DFT results

formula	symmetry	theory	calculated electronic band gap at the HISS level [eV]	offset of the lowest direct gap above the band gap calculated with HISS [eV]
Cu2BeSiS4	I-4, #82	HISS	3.47	0.00